## CsLiSO3·2H2O (Cm)
r2SCAN results
effective hole mass along a direction tilted 2° from the c axis: 1.8 m₀
m_h* (2° from a*): 26 m₀
b-axis hole mass m_h,b: 44 m₀

## MnIn(BF4)2 (P-3m1)
r2SCAN+U results
m_h (∥ ab): 7.6 m₀
hole mass parallel to the c-axis: 0.12 m₀

## InTiMoO6 (P42nm)
r2SCAN+U results
m_h (∥ ab): 12 m₀

## Rb3InV2O8 (P-3m1)
r2SCAN results
m_h (∥ ab): 3.5 m₀
hole mass parallel to the c-axis: 3.6 m₀

## orthorhombic Rb5AsSe4Cl2 (Amm2)
r2SCAN+rVV10 results
b-axis hole mass m_h,b: 1.4 m₀
hole mass parallel to the c-axis: 1.8 m₀

## MnAmSbO6 (P-31c)
r2SCAN+U results
m_h (∥ ab): 8.9 m₀
hole mass parallel to the c-axis: 5.2 m₀

## orthorhombic Sr3CaMnTi3O12 (Pma2)
r2SCAN+U results
hole mass parallel to the c-axis: 1.1 m₀
effective mass of holes in the a direction: 2.5 m₀
b-axis hole mass m_h,b: 3.4 m₀

## K2Li2SiO4 (P-1)
r2SCAN results
effective mass of holes at an angle of 5° to [11−1]: 1.9 m₀
effective mass of holes at an angle of 21° to [101]: 6.6 m₀

## tetragonal CsCaH2F (P4/mmm)
r2SCAN results
m_h (∥ ab): 0.91 m₀
hole mass parallel to the c-axis: 1.0 m₀

## LiTlMnI4 (I-4)
r2SCAN+U+rVV10 results
m_h (∥ ab): 3.5 m₀
hole mass parallel to the c-axis: 7.5 m₀

## orthorhombic Y2InNpO8 (Cmmm)
r2SCAN results
effective mass of holes in the a direction: 1.2 m₀
hole mass parallel to the c-axis: 3.4 m₀
b-axis hole mass m_h,b: 15 m₀

## BaIrV2O8 (P-3)
r2SCAN results
m_h (∥ ab): 3.3 m₀

## MgAs2O4 (P42/mbc)
r2SCAN results
m_h (∥ ab): 3.2 m₀
hole mass parallel to the c-axis: 1.3 m₀

## tetragonal CsRbEu2Sb2 (P4mm)
r2SCAN+rVV10 results
m_h (∥ ab): 31 m₀

## ussingite (Na2AlSi3O8(OH))
r2SCAN results
effective mass of holes at an angle of 4° to [110]: 11 m₀
effective mass of holes at an angle of 9° to [1−10]: 15 m₀

## C13H11NO3S (P-1)
r2SCAN+rVV10 results
hole effective mass at 11° from the b axis: 3.2 m₀
m_h* (4° from a): 8.3 m₀
valence-band hole effective mass at an angle of 3° to the reciprocal axis c*: 37 m₀

## trigonal Cs3BrCl2 (P-3m1)
r2SCAN+rVV10 results
m_h (∥ ab): 12 m₀

## orthorhombic Sm2ZrS5 (Pnma)
r2SCAN results
hole mass parallel to the c-axis: 0.48 m₀
b-axis hole mass m_h,b: 0.73 m₀
effective mass of holes in the a direction: 0.98 m₀

## triclinic C15H16O4S (P-1)
r2SCAN+rVV10 results
m_h* (9° from a*): 11 m₀
hole effective mass at 2° from the b axis: 29 m₀

## Li3ScTi2S6 (P-1)
r2SCAN results
effective mass of holes at an angle of 12° to [01−1]: 1.8 m₀
effective mass of holes at an angle of 11° to [011]: 5.4 m₀
m_h* (10° from a*): 12 m₀

## monoclinic Cs2NaMn(CN)6 (P21/c)
r2SCAN results
effective hole mass along a direction tilted 16° from the c axis: 9.3 m₀
b-axis hole mass m_h,b: 12 m₀
m_h* (16° from a*): 22 m₀